Computed values

| crystal | space group | theory | energy above the convex hull [meV atom⁻¹] | cohesive energy of the solid [eV per atom] | DOS at the Fermi level [per eV per atom] | band value of the electronic specific heat coefficient [mJ/(mol K²)] | calculated density [g/cm³] | SOC-corrected formation energy [eV per atom] |
|---|---|---|---|---|---|---|---|---|
| InAuPt2 | Cmmm | DFT-r2SCAN | 87 | 4.60 | 0.29 | 2.72 | 17.27 | -0.275 |